In3AlSb4 (I-42m), (101) surface, ending in half a plane of In over Sb by r2SCAN+rVV10 -> surface energy 0.78 J m⁻²
RbTl2HCl4 (Fmm2, orthorhombic) by HSE -> theoretical smallest direct band-gap energy Eg,dir 3.52 eV, theoretical band gap with SOC 3.25 eV, theoretical minimum direct band gap with spin-orbit coupling 3.25 eV
Ac2MgRhO6 (P2_1/c, monoclinic) by HSE -> maximum absolute site-projected moment within Rh spheres 0.57 μ_B
carbon dioxide (P4_2/mnm, tetragonal) by DD-r2SCANH -> theoretical electronic band gap 11.95 eV
MnMoTeO6 (P2_12_12, orthorhombic) by r2SCAN+U+rVV10 (remark: without LO-TO splitting) -> highest Γ-point phonon frequency 971 cm-1
Ba2CaMg9 (R-3m) by r²SCAN -> resistivity–mean free path product along the worst axis 19.3 ×10⁻¹⁶ Ω m²
Cu3Ag (P4/nmm) by r²SCAN -> elastic tensor component C11 178 GPa, elastic tensor component C12 104 GPa, elastic tensor component C13 138 GPa, elastic tensor component C33 142 GPa, elastic tensor component C44 73.0 GPa, elastic tensor component C66 55.5 GPa
Zr2IrGa2 (P4/mnc) by r²SCAN -> mean Zr Bader volume 14.5 Å3, mean Ir Bader volume 24.7 Å3, mean Ga Bader volume 17.0 Å3
BaCrUO6 (C2, monoclinic) by r2SCAN+U -> effective density of states in the valence band at 300 K 1.9e+20 cm⁻³, energy separation to the next valence band of the same spin 0.27 eV, separation of the valence-band edges of the two spin channels 0.78 eV
Mg6SSe2Te3 (Pm, monoclinic) by PET-OMAD-S (machine-learned potential) -> bulk modulus B0 41 GPa
SnP (Cmc21) by HSE06+D3(BJ) -> theoretical min. direct gap 1.308 eV
MgSiTeO6 (P-31c, trigonal), (0001) facet, top layer half a layer of Mg, then 3 O, from the bulk band edges by HSE -> surface ionization potential 7.68 eV
delafossite CuCoO2 by r2SCAN+U shifted to the HSE06 gap -> refractive index in the long-wavelength limit 2.72, electronic dielectric constant 7.41, n at 589 nm 2.98, long-wavelength Δn 0.171, Δn at 589 nm 0.239, threshold energy for direct absorption of 1 per micrometer 3.21 eV
La2MgO2Se2 (P-4m2, tetragonal) by r²SCAN -> lanthanum phonon band centre 137 cm-1, magnesium phonon band centre 238 cm-1, oxygen phonon band centre 378 cm-1, selenium phonon band centre 120 cm-1
Ag2MgSiSe4 (I-42m), at 300 K by r2SCAN+rVV10 -> 50% thermal conductivity accumulation frequency 45 cm-1, 90% thermal conductivity accumulation frequency 145 cm-1
Pt3Cu2 (R-3m, rhombohedral) by r2SCAN+SOC (remark: doubtful: it includes the strain energy of another functional's geometry) -> formation energy from the elements -0.14 eV atom⁻¹